DFT results

| Compound | Symmetry | Method | Result |
|---|---|---|---|
| Ti3V3Ga2 | R32 | DFT (r2SCAN) | states at the Fermi level per eV per atom of its element (Ti 3d) 0.76; states at the Fermi level per eV per atom of its element (V 3d) 0.90; states at the Fermi level per eV per atom of its element (Ga 4s) 0.019; states at the Fermi level per eV per atom of its element (Ga 4p) 0.24 |
| La6PtZn5 | Cmmm, orthorhombic | DFT (r2SCAN) | states at the Fermi level per eV per atom of its element (La 5d) 1.08; states at the Fermi level per eV per atom of its element (La 4f) 0.12; states at the Fermi level per eV per atom of its element (Pt 5d) 0.14; states at the Fermi level per eV per atom of its element (Zn 3d) 0.015 |